formula	space group	system	method	remark	result
WSCl4	P-1	at 1 GPa	r²SCAN+D3(BJ)	-	longest center-to-vertex distance in the S coordination polyhedron 2.081 Å; volumetric change -6.819 %
In2Al2N3As	Pm, monoclinic	neutral aluminum antisite on the indium site (site 2 of 4), supercell size: 32 atoms, reference: pure elements	MACE-MPA-0 (machine-learned potential)	-	formation energy E_f -2.30 eV
Hf2NiSb	P21/m, monoclinic	-	r2SCAN	-	μ_0M_s 0.038 T; spin polarization at EF 17 %
GaAl7O12	R-3, rhombohedral	inner-shell 2p electrons of Al atoms, reference: aluminium, in space group 225	r2SCAN	-	binding energy below the valence band edge 71.88 eV; core-level shift -0.82 eV; initial-state contribution to the core-level shift -3.27 eV; screening correction to the initial-state core-level shift 2.45 eV
In2Sb4Se4Te5	Cm, monoclinic	2D form, number of layers: 1	HSEsol	-	computed energy gap 0.72 eV
MnPt (110) on a Bi2Se3O10 (100) substrate	-	-	r²SCAN+rVV10	-	smallest cross-interface atomic separation 1.79 Å; potential step due to the interface dipole -2.62 eV
Sc2ZrPtO	P4/mmm	-	r2SCAN	-	optical absorption per unit volume of a small spherical particle in water between 400 and 700 nm 24 μm²/μm³; optical absorption per unit volume of a small spherical particle in water between 700 and 1350 nm 6.7 μm²/μm³
SrCu2SiS4	I222, orthorhombic	-	r2SCAN	-	S quadrupolar coupling constant CQ (absolute value) 15.6 MHz; highest S NQR frequency 8.33 MHz
Y3N2S	P-3m1, trigonal	-	r2SCAN	-	shear elastic modulus 96.3 GPa; Young's modulus 234 GPa; ν 0.22; ρ_calc 5.42 g/cc; incompressibility K 137 GPa; universal anisotropic index 0.08
BiNbO4	P-1, triclinic	T/K = 300	r2SCAN	-	frequency below which phonons contribute 50% of κL in 100 nm grains 53 cm^-1; frequency below which phonons contribute 90% of κL in 100 nm grains 387 cm^-1
Mg2Co3CrS8	R-3m, rhombohedral	-	r2SCAN	-	shear elastic modulus 42.3 GPa; Young's modulus 111 GPa; ν 0.31; ρ_calc 3.69 g/cc; incompressibility K 100 GPa; universal anisotropic index 0.71
Rb2NaVSe4	Fddd, orthorhombic	-	r²SCAN+rVV10	-	Na quadrupolar coupling constant CQ (absolute value) 2.85 MHz; highest Na NQR frequency 1.43 MHz; EFG Vzz (V) 1.02 ×10²¹ V/m²; asymmetry parameter of the electric field gradient at V 0.89; V quadrupolar coupling constant CQ (absolute value) 1.29 MHz; highest V NQR frequency 0.252 MHz
non-crystalline La–Si–O (18.2 at.% La, 18.2 at.% Si and 63.6 at.% O)	-	lanthanum vacancy, averaged over sites	r2SCAN	the same calculation in HSE06 failed its lab check; a learned potential made the glass	(-/2-) double acceptor level above the valence band 1.63 eV; (2-/3-) triple acceptor level above the valence band 0.90 eV; (-/3-) transition level above the valence band 1.27 eV
Au3Cd	Pm-3m, cubic	-	r2SCAN	-	total DOS at the Fermi energy calculated with SOC 0.30 per eV per atom
Tl3Mn2SnBr9	P-3m1, trigonal	-	r²SCAN+U+rVV10	-	magnetic moment 0.00 μ_B/atom
KRhBeH6	P312, trigonal	-	HSE06	-	computed direct gap Eg^dir 3.92 eV; computed E_gap with SO coupling 2.65 eV
CdGa4Bi4Se	R3m	-	PBEsol	-	volume per atom 31.0 Å3/atom
Cm2Tc2O7	Fd-3m, cubic	-	r2SCAN	-	electron DOS effective mass 4.8 m0; Nc at room temperature 2.7e+20 per cm³; separation between the lowest conduction band and the next one of the same spin 0.00 eV; hole effective mass 3.8 m0; hole DOS mass mdh 3.6 m0; effective density of states in the valence band at room temperature 1.7e+20 per cm³
PaGeMoO6	P-31c, trigonal	-	r²SCAN+U	-	Weiss constant θ -35 K
URhSn	P-62m	(11-21) surface, ending in 2 Rh over 2 U	r2SCAN	-	workfunction 3.35 eV
Sc5C3N	P63mc	-	HSEsol	-	computed Eg (direct) 0.585 eV
Zn2PdO4	Imma, orthorhombic	hole carriers	HSE06 + SOC	-	peak τ-scaled power factor σS²/τ at room temperature 6.9 ×10¹⁰ W/(m K² s); peak τ-scaled power factor σS²/τ at 600 K 20 ×10¹⁰ W/(m K² s); peak τ-scaled power factor σS²/τ at 900 K 35 ×10¹⁰ W/(m K² s)
La2RhAl4Ge2	I4/mmm, tetragonal	(101) facet, Al-terminated, with Ge beneath	r2SCAN	-	mean tensile surface stress (τ11 + τ22)/2 1.3 N/m
NbZn3 deposited on ZnO (10-10)	-	-	r2SCAN	-	interface energy 1.47 J/m^2